DFT results

[DFT (r2SCAN)] LaSc2MgPd4 (R-3m): maximum ρλ over the transport axes = 27.5 ×10⁻¹⁶ Ω m²
[DFT (r2SCAN)] YCuSi (P63/mmc): maximum ρλ over the transport axes = 33.7 ×10⁻¹⁶ Ω m²
[DFT (r2SCAN)] Ti2VZnC (P4/mmm): maximum ρλ over the transport axes = 34.4 ×10⁻¹⁶ Ω m²
[r2SCAN+rVV10] Th2IrBr2 (R-3m): maximum ρλ over the transport axes = 796 ×10⁻¹⁶ Ω m²
[DFT (r2SCAN)] La3Rh4Si4 (Immm): maximum ρλ over the transport axes = 51.6 ×10⁻¹⁶ Ω m²
[DFT (r2SCAN)] Ca2FeIr4Si3 (P-4m2): maximum ρλ over the transport axes = 48.8 ×10⁻¹⁶ Ω m²
[DFT (r2SCAN)] Zr4C2Sb (Cmcm): maximum ρλ over the transport axes = 52.3 ×10⁻¹⁶ Ω m²
[DFT (r2SCAN)] CoSi (C2/m): maximum ρλ over the transport axes = 50.4 ×10⁻¹⁶ Ω m²
[DFT (r2SCAN)] Zr2Ti3S2 (C2/m): maximum ρλ over the transport axes = 26.1 ×10⁻¹⁶ Ω m²
[DFT (r2SCAN)] LaNiRh (P-6m2): maximum ρλ over the transport axes = 50.5 ×10⁻¹⁶ Ω m²
[DFT (r2SCAN)] Fe4Ni15Si (P4/mmm): maximum ρλ over the transport axes = 16.0 ×10⁻¹⁶ Ω m², spin polarization P of the electric current = 67 %
[DFT (r2SCAN)] Hf4SnS8 (R-3m): maximum ρλ over the transport axes = 881 ×10⁻¹⁶ Ω m²